DFT results

MgGe4O9 (space group C2)
functional: HISS
unit cell volume (Z = 2): 317.8 Å³
volume per atom: 11.35 Å³

V$_2$Fe$_3$Al (space group P4/mmm)
functional: PET-OMat-S (machine-learned potential)
unit cell volume: 70.62 Å³
number of formula units Z: 1
volume per atom: 11.77 Å³

TiNb$_2$C$_3$ (space group C2/m)
functional: DFT (PBEsol)
conventional cell volume: 255.8 Å³
number of formula units Z: 4

BaSr2O3 (space group Immm)
functional: DFT (r2SCAN)
unit cell volume (12 atoms): 222.5 Å³

AgInTe2 (space group R3m)
functional: DFT (PBEsol)
unit cell volume (hexagonal axes): 397.3 Å³
number of formula units Z: 3

Ca$_2$Rh$_3$Sb (space group R-3m)
functional: DFT (r2SCAN)
unit cell volume (hexagonal axes): 342.9 Å³
number of atoms in the cell: 18
volume per atom: 19.05 Å³

ScGaHfS5 (space group P-3m1)
functional: r2SCAN+rVV10
cell volume (Z = 2): 350.2 Å³
volume per atom: 21.89 Å³

Ba$_6$RhPd$_2$Ag (space group R3)
functional: DFT (r2SCAN)
unit cell volume (hexagonal axes, 30 atoms): 1189 Å³
volume per atom: 39.64 Å³

cubic Cs$_3$Sb
functional: r2SCAN+rVV10
unit cell volume: 749.3 Å³
number of atoms in the cell: 16
volume per atom: 46.83 Å³

SnGeP$_2$ (space group R3m)
functional: MACE-MPA-0+D3(BJ) (machine-learned potential)
volume of the unit cell (hexagonal axes): 301.2 Å³
number of formula units Z: 3

HfZr$_2$TiN$_4$ (space group Pmmm)
functional: BEEF-vdW
volume of the unit cell: 92.30 Å³
number of formula units Z: 1
volume per atom: 11.54 Å³

ZrTi5Co4Si6 (space group Amm2)
functional: MACE-MPA-0 (machine-learned potential)
unit cell volume: 445.8 Å³
number of atoms in the cell: 32

LaBiO$_3$ (space group R3c)
functional: DFT (r2SCAN)
cell volume (hexagonal axes, Z = 6): 513.9 Å³
volume per atom: 17.13 Å³

PtCo2Si6 (space group Immm)
functional: PW91
volume of the unit cell (Z = 2): 255.1 Å³
volume per atom: 14.17 Å³

copper zinc germanium sulfide (space group P-42m, no. 111)
functional: DFT (PBEsol)
unit cell volume: 145.6 Å³
number of atoms in the cell: 8

double perovskite La$_2$CoFeO$_6$ (space group R-3)
functional: DFT (r2SCAN)
cell volume (hexagonal axes): 344.4 Å³
number of atoms in the cell: 30

BaMgGe (space group P4/nmm)
functional: r2SCAN+rVV10
volume of the unit cell: 169.9 Å³
number of formula units Z: 2

Au$_2$ZrGa (space group Fm-3m)
functional: DFT (r2SCAN)
volume of the unit cell: 289.9 Å³
number of atoms in the cell: 16
volume per atom: 18.12 Å³

Ru4Rh2CoNiAl8 (space group Cmmm)
functional: vdW-DF-C09
volume of the unit cell: 416.4 Å³
number of atoms in the cell: 32

Na$_2$MgSc$_2$Te$_5$ (space group P3m1)
functional: r2SCAN+rVV10
conventional cell volume (Z = 1): 282.6 Å³
volume per atom: 28.26 Å³

AlInV$_2$O$_8$ (space group C2/m)
functional: DFT (PBEsol)
volume of the unit cell: 291.4 Å³
number of formula units Z: 2

Mo$_2$Cu$_3$Ag$_3$ (space group Amm2)
functional: DFT (PBEsol)
cell volume V: 233.3 Å³
number of formula units Z: 2
volume per atom: 14.58 Å³

Gd$_2$IrO$_6$ (space group P2/c)
functional: DFT (r2SCAN)
unit cell volume: 466.9 Å³
number of formula units Z: 4

SnSe (space group P6$_3$/mmc)
functional: r2SCAN+rVV10
conventional cell volume: 108.5 Å³
number of formula units Z: 2